HfZr2S3Se3 (P3m1) by PBEsol+SOC -> me* 0.55 mₑ
rhombohedral LiBeP (R-3m) by r²SCAN+D3(BJ) -> me* 0.32 mₑ